ScZnIn [P-62m], (10-10) facet, 19.7 Å film by DFT-LDA => density of states within about 0.2 eV of the Fermi level 0.772 states/eV per atom